DFT results

## Mg2SiO4 (Cmc2_1), +2.4% biaxial strain in the (001) plane
r2SCAN results
longest center-to-vertex distance in the Mg coordination polyhedron: 2.128 Å
strain perpendicular to the (001) plane: -1.195 %